Calculated properties

| Compound | Symmetry | Case | Method | Remark | Result |
|---|---|---|---|---|---|
| BaSc2Se4O12 | P-1 | - | r2SCAN | - | computed widest band gap in the vicinity of the Fermi level 4.531 eV; computed E_gap (HOMO-LUMO) 4.531 eV |
| Ge₃Se₄ (001) | C2/m | outermost layer half a plane of Se, subsurface Ge | r2SCAN | - | mean specific surface energy 0.20 J m-2; mean direction-averaged surface stress (tensile positive) 0.3 N/m |
| hexagonal MoTe₂(0001) covered by rhombohedral In₆WO₁₂(123̄1̄), fit 2 | - | - | r2SCAN+rVV10 with HSE06 band edges | - | valence band offset of In₆WO₁₂ with respect to MoTe₂ -2.67 eV; conduction band offset of In₆WO₁₂ with respect to MoTe₂ -0.158 eV |
| ilmenite-type manganese metagermanate | R3̄ | - | r2SCAN+U | - | 3d orbital population per Mn atom (occupied states) 5.2; mean energy of the filled manganese 3d states measured from the valence band edge -2.31 eV; 4s orbital population per Ge atom (occupied states) 0.6; mean energy of the filled germanium 4s states measured from the valence band edge -8.59 eV; 4p orbital population per Ge atom (occupied states) 0.9; mean energy of the filled germanium 4p states measured from the valence band edge -5.60 eV |
| InS₂Sc | P6₃/mmc | - | r2SCAN | - | 3d orbital population per Sc atom (occupied states) 1.6; 5s orbital population per In atom (occupied states) 1.7; mean energy of the filled indium 5s states measured from the valence band edge -3.65 eV; 5p orbital population per In atom (occupied states) 1.0; 3p orbital population per S atom (occupied states) 4.8; mean energy of the filled sulfur 3p states measured from the valence band edge -3.36 eV |
| AgAlCl₆Rb₂ | Fm3̄m | - | HISS | - | computed band gap 4.5 eV |
| Hf2Ag3Au | P4mm | - | r2SCAN | - | nearest-neighbour Ag–Ag distance 2.85 Å; nearest-neighbour bond length d(Hf–Au) 2.88 Å; nearest-neighbour bond length d(Ag–Au) 2.89 Å; nearest-neighbour bond length d(Hf–Ag) 2.90 Å |
| ZnSeO3 | Pnma | Li on Zn's site | r2SCAN with HSE06 band edges | further charges may be stable | number of unpaired electrons in the 0 charge state 1; number of unpaired electrons in the -1 charge state 0.00 |
| Rh2NbGe | I4/mmm | - | r2SCAN | - | resistivity–mean free path product along the worst axis 14.9 ×10⁻¹⁶ Ω m² |
| CdI2-type tin diselenide | - | Nb_Sn center | r2SCAN+rVV10 with HSE06 band edges | - | spectral width of the emission at room temperature (h⁺ capture, initial q = 0) 0.25 eV |
| cubic MnO(100) covered by cubic CaS(100) | - | - | r2SCAN+rVV10 with HSE06 band edges | - | valence band offset of CaS with respect to MnO -0.336 eV; conduction band offset of CaS with respect to MnO 0.0502 eV |
| SbTa₅ | Cmmm | - | r2SCAN | - | density of states at the Fermi level 0.67 per eV per atom |